Formula	Symmetry	Theory	Remark	Result
Zr<sub>3</sub>Cr<sub>2</sub>C<sub>2</sub>N<sub>3</sub>	No. 160	PBEsol	-	unit-cell volume (hexagonal axes, Z = 3) 322.7 Å³
Nb4VN5	C2/m	PET-OMat-S (machine-learned potential)	not the ground state	unit cell volume (Z = 2) 213.2 Å³
yttrium fluoride	No. 164	PBEsol	doubtful	unit cell volume (Z = 1) 57.53 Å³
Tl<sub>4</sub>TiTe<sub>4</sub>	No. 14	r²SCAN+rVV10	-	volume of the conventional unit cell (36 atoms) 1265 Å³
lead bromochloride	No. 166	r²SCAN+rVV10	-	cell volume V (hexagonal axes) 589.5 Å³; number of formula units Z 6; volume per atom 32.75 Å³
CsPtPb	P21/m	PBEsol	-	volume of the unit cell 206.5 Å³; number of formula units Z 2
KAgGe<sub>2</sub>H<sub>6</sub>	No. 6	PBEsol	-	cell volume V 170.6 Å³; number of atoms in the cell 10
TiCr<sub>5</sub>Tl<sub>2</sub>	No. 115	r²SCAN	-	volume of the conventional unit cell 117.5 Å³; number of formula units Z 1
NaSrHgCdGeBi	No. 11	r²SCAN	-	cell volume V (Z = 2) 325.4 Å³
Cs4CaNi3F12	R-3m	r²SCAN	-	unit cell volume (hexagonal axes) 1004 Å³; number of formula units Z 3; volume per atom 16.74 Å³
Li<sub>5</sub>Sr<sub>4</sub>Ta<sub>7</sub>O<sub>24</sub>	No. 146	r²SCAN	-	unit cell volume (hexagonal axes, 120 atoms) 1452 Å³; volume per atom 12.10 Å³
BiSb3Se2Te4	Cm	PBEsol	-	unit-cell volume 610.9 Å³; number of formula units Z 2; volume per atom 30.54 Å³
Cs<sub>3</sub>SrAlSn<sub>3</sub>	No. 36	r²SCAN	-	volume of the conventional unit cell (Z = 4) 1474 Å³; volume per atom 46.05 Å³
ZnSn<sub>3</sub>Te<sub>4</sub>	No. 221	PET-MAD-S 1.6 (machine-learned potential)	-	unit-cell volume (Z = 1) 242.1 Å³
PbTaNO2	P4mm	SCAN	-	volume of the unit cell 68.92 Å³; number of atoms in the cell 5
YNi<sub>3</sub>Al<sub>9</sub>	No. 155	r²SCAN	-	unit cell volume (hexagonal axes, 78 atoms) 1240 Å³
PtGe<sub>4</sub>S<sub>2</sub>Se<sub>3</sub>	No. 160	HSEsol	-	volume of the unit cell (hexagonal axes) 577.2 Å³; number of formula units Z 3
NaInSe<sub>2</sub>	No. 122	r²SCAN+rVV10	-	unit cell volume 470.2 Å³; number of formula units Z 4
YRh<sub>3</sub>Sn<sub>2</sub>	No. 183	r²SCAN	-	cell volume (6 atoms) 117.9 Å³
ScInN	No. 166	HISS	-	conventional cell volume (hexagonal axes) 362.7 Å³; number of atoms in the cell 18
rock-salt PbSe	Fm-3m	LDA	-	cell volume V (8 atoms) 216.2 Å³
kesterite CZTSe	-	PBEsol	-	unit-cell volume 374.2 Å³; number of formula units Z 2; volume per atom 23.39 Å³
RhPt<sub>4</sub>B<sub>3</sub>	No. 9	r²SCAN	-	volume of the unit cell 398.4 Å³; number of atoms in the cell 32
BaPbZr<sub>2</sub>O<sub>6</sub>	No. 25	MACE-MPA-0 (machine-learned potential)	-	unit cell volume 153.5 Å³; number of atoms in the cell 10
Cs<sub>2</sub>TaBr<sub>6</sub>	No. 225	SevenNet-l3i5 (machine-learned potential)	-	cell volume V 1388 Å³; number of formula units Z 4
Ag2SnSeTe2	Cmc21	r²SCAN	-	volume of the conventional unit cell (Z = 4) 759.1 Å³
Ta<sub>5</sub>V<sub>3</sub>N<sub>6</sub>	No. 12	HSE12+SOC	-	volume of the conventional unit cell 299.7 Å³; number of atoms in the cell 28
ScGaO<sub>3</sub>	No. 12	HSE06	-	unit cell volume 235.8 Å³; number of atoms in the cell 20
Na<sub>4</sub>SeS<sub>5</sub>	No. 8	PBEsol	-	volume of the unit cell 418.2 Å³; number of formula units Z 2; volume per atom 20.91 Å³
C15H10Cl2N4O2	P-1	r²SCAN+rVV10	-	unit cell volume 714.8 Å³; number of formula units Z 2
In<sub>5</sub>Ga<sub>3</sub>As<sub>8</sub>	No. 6	r²SCAN	-	cell volume V 420.9 Å³; number of formula units Z 1
Ti<sub>2</sub>NbSn	No. 131	r²SCAN	-	unit-cell volume 146.4 Å³; number of atoms in the cell 8